Computed values

GeSi7C8 (R3m) by SevenNet-l3i5 (machine-learned potential) => cell volume V (hexagonal axes) 514.6 Å³, number of formula units Z 3
RbSb2 (C2/m) by MACE-MPA-0 (machine-learned potential) => cell volume V 503.8 Å³, number of atoms in the cell 12
PtPdCu2 (Fm-3m) by PBEsol => cell volume V (Z = 4) 209.4 Å³
Zn4GeS6 (I-42d) by HSE06 => cell volume V 917.8 Å³, number of formula units Z 4
CaMgSnCl6 (P-31c) by r2SCAN+rVV10 => cell volume V (18 atoms) 470.0 Å³
ordered In0.2Ga0.8As (Cm) by MACE-MPA-0 (machine-learned potential) => cell volume V 496.9 Å³, number of atoms in the cell 20
Cs3AgTe (P6_3/m) by HSE12s => cell volume V (Z = 2) 505.7 Å³
LaCuSn (P6_3/mmc) by PBEsol => cell volume V 144.4 Å³, number of formula units Z 2, volume per atom 24.06 Å³
Mn5FeO8 (Cm) by PBE+U => cell volume V 325.4 Å³, number of atoms in the cell 28, volume per atom 11.62 Å³
AcTe (Fm-3m) by r2SCAN+rVV10 => cell volume V 297.5 Å³, number of atoms in the cell 8
MgThI6 (P-31m) by LDA => cell volume V 314.3 Å³, number of formula units Z 1
1T-hafnium(IV) selenide (P-3m1) by LDA => cell volume V (Z = 1) 68.84 Å³
GdNiGe (P6_3/mmc) by PET-OMat-S (machine-learned potential) (remark: doubtful: it relaxed to a cell whose proportions differ from the given one's by over 8%) => cell volume V (6 atoms) 114.8 Å³
AsAlO3 (R3m) by PBEsol+D3(BJ) => cell volume V (hexagonal axes) 163.4 Å³, number of formula units Z 3
V4NiGaC2 (P-6m2) by mBEEF => cell volume V 89.44 Å³, number of atoms in the cell 8, volume per atom 11.18 Å³
CsBa3Nb4O13 (P4/mmm) by r2SCAN => cell volume V 320.2 Å³, number of formula units Z 1
ordered Ge0.2Si0.8C (R3m) by PBEsol => cell volume V (hexagonal axes, 30 atoms) 321.7 Å³
La2CoGa8 (P4/mmm) by MACE-MPA-0 (machine-learned potential) => cell volume V (11 atoms) 221.8 Å³, volume per atom 20.17 Å³
lead sulphide (R3m) by PBE => cell volume V (hexagonal axes) 2323 Å³, number of formula units Z 27
Al4TeSeS2 (Pm) by PBEsol => cell volume V 206.8 Å³, number of formula units Z 1
AlPO4 (P63mc) by PBE => cell volume V (12 atoms) 216.3 Å³, volume per atom 18.02 Å³
Hf2SnSiO8 (I-4m2) by SevenNet-l3i5 (machine-learned potential) => cell volume V 292.6 Å³, number of formula units Z 2
Zr6MnAu2 (P-62m) by r2SCAN => cell volume V 184.5 Å³, number of atoms in the cell 9
Ba2TiSnO6 (P4/mmm) by LDA => cell volume V (10 atoms) 130.7 Å³, volume per atom 13.07 Å³